Computed values

Crystal & Space group & Method & net magnetic moment μ [Bohr magnetons per atom] \\
\hline
Pb2Sb3O9Br & P-3 & r2SCAN+rVV10 & 0.00 \\